## monoclinic ScVO₄ [P2/c], conduction electrons
HSE06 + SOC results
(S²σ/τ)_max at room temperature: 15 ×10¹⁰ W/(m K² s)
(S²σ/τ)_max at T = 600 K: 28 ×10¹⁰ W/(m K² s)
(S²σ/τ)_max at T = 900 K: 32 ×10¹⁰ W/(m K² s)

## monoclinic LiN₃ [C2/m], P_N, Wyckoff position 2d (0, 0.5, 0.5)
r2SCAN with HSE06 band edges results
PL FWHM (300 K, hole capture, initial charge -1): 0.92 eV

## cubic Ta₃Zn [Pm3̄n]
HSE06 results
mean atomic volume: 17.1 Å³ per atom

## rhombohedral MgSn(CO₃)₂ [R3̄]
r2SCAN results
electric field gradient (EFG) Vzz at magnesium nuclei: 0.012 ×10²¹ V/m²
asymmetry parameter of the electric field gradient at Mg: 0.00
modulus of the magnesium nuclear quadrupole coupling e²Qq/h: 0.058 MHz
highest NQR transition frequency for Mg: 0.017 MHz
electric field gradient (EFG) Vzz at tin nuclei: -2.87 ×10²¹ V/m²
asymmetry parameter of the electric field gradient at Sn: 0.00